Calculated properties

MS2 gives rhombohedral Sr₃TaNbO₈ in R3m (remark: doubtful: the cell and its end members may not have kept one structure) an energy relative to the composition-weighted average of Sr₃Ta₂O₈ and Sr₃Nb₂O₈ in their R-3m forms of 0.089 meV atom⁻¹.